Computed values

formula	symmetry	functional	result
Li$_2$Mn$_7$Bi$_8$	P$\bar{3}$m1	r²SCAN+rVV10	unit cell volume 387.4 Å³; number of atoms in the cell 17
Y2GaGe2	C2/m	MACE-MPA-0 (machine-learned potential)	unit cell volume (Z = 2) 219.6 Å³